Computed values

## K₂IrTa₃O₁₂ (R3̄m)
r2SCAN results
magnitude of C_Q(Ta): 1489 MHz
max. NQR freq. (Ta): 319 MHz